First-principles data

tetragonal ordered AlSb0.5P0.5 (P-4m2)
functional: r²SCAN+rVV10
electron DOS effective mass: 0.35 m₀
effective density of states for electrons at room temperature: 5.1e+18 cm⁻³
ΔE to next CB: 0.76 eV
hole effective mass mp*: 0.35 m₀
hole DOS effective mass: 1.2 m₀
hole effective density of states (Nv) at room temperature: 3.3e+19 cm⁻³

trigonal K2O8P2Zr (P-3)
functional: HSE06
computed direct band gap: 6.62 eV
computed band gap in the presence of spin-orbit coupling: 6.57 eV

tetragonal WGe2 (tungsten digermanide) (I4/mmm), uniaxial strain ε = -1% along [110]
functional: HSE06
density of states within about 0.2 eV of the Fermi energy: 0.114 states/eV per atom
strain energy Es: 1.984 meV atom⁻¹
σ (uniaxial, tension positive): -4.286 GPa

trigonal Cl6IrLiNa (P-31c)
functional: r²SCAN
E_f: -1.3 eV/atom

NaCl-type tin selenide
functional: r²SCAN+rVV10
CIE L*: 84
a*: -2
CIELAB b*: -3
C*ab: 4

hexagonal BaBi4In6 (P-6m2)
functional: r²SCAN+rVV10
average QTAIM charge of Ba: 1.29 e
average QTAIM charge of In: 0.17 e
average QTAIM charge of Bi: -0.57 e

cubic ordered Hg0.25Cd0.75Te (P-43m)
functional: HSE06 with spin-orbit coupling
offset of the lowest direct bandgap above the fundamental bandgap (HSE06 hybrid functional with spin–orbit interaction): 0.00 eV
HSE06 band gap reduction due to spin-orbit coupling: 0.30 eV

hexagonal AsLaPd (P63/mmc), (10-10) face, PdAs termination above 2 La
functional: r²SCAN
surface energy per unit area: 1.3 J m⁻²

orthorhombic Au6Ca5Sr (Cmmm)
functional: r²SCAN
plasma energy ħω_p: 5.91 eV
Fermi velocity vF (rms): 7.01 ×10⁵ m/s
product of electrical resistivity ρ and carrier mean free path λ: 10.7 ×10⁻¹⁶ Ω m²
minimum plasma frequency: 5.80 eV
Drude plasma energy (maximum over directions): 6.01 eV
ρλ product along the best axis: 10.6 ×10⁻¹⁶ Ω m²

cubic Ga2Ni6Y3 (Im-3m)
functional: r²SCAN
partial DOS of Y 4d states at EF per eV and Y atom: 0.71
partial DOS of Ni 3d states at EF per eV and Ni atom: 0.44
partial DOS of Ga 4s states at EF per eV and Ga atom: 0.034
partial DOS of Ga 4p states at EF per eV and Ga atom: 0.64

tetragonal CCo2CrGa (P4/mmm)
functional: HSE06
density of states within about 0.4 eV of the Fermi energy: 0.379 states/eV per atom
near-EF spin polarization: -13.25 %
highest spin moment of any atom: 2.462 μ_B

monolayer BiOI on ZrSiTe
functional: r²SCAN+rVV10
rigid work of separation: 0.226 J m⁻²
interfacial spacing: 3.74 angstrom
contact work function: 4.91 eV
E_vac(with sheet) − E_vac(without sheet): -0.0297 eV

delafossite CuLaO2 (R-3m)
functional: r²SCAN shifted to the HSE06 gap
n∞: 2.03
electronic part of the relative permittivity (εel): 4.14
real refractive index (589 nm): 2.11
long-wavelength refractive-index anisotropy: 0.120
birefringence at 589 nm: 0.152
Abbe number Vd: 17

monoclinic GaNbO4 (gallium niobate) (P2/c), (001) face, 4.9 Å thick film
functional: HISS+SOC
remark: doubtful: it includes the strain energy of another functional's geometry
surface energy per unit area: 1.2 J m⁻²

cubic Cs2SeCl6 (cesium hexachloroselenate) (Fm-3m), absolute temperature 300 K
functional: r²SCAN+rVV10
κph: 0.87 W/m·K
kL (no isotope scattering): 0.90 W/m·K
phonon thermal conductivity for a grain size of 100 nm: 0.74 W/m·K
lattice thermal diffusivity: 0.65 mm²/s
isochoric volumetric heat capacity: 1.34 MJ/(m³ K)
mode-heat-capacity-weighted average anharmonic linewidth as a percentage of frequency: 4.8

monoclinic F8KReTl2 (P2/m)
functional: HSE06
computed direct band gap: 1.64 eV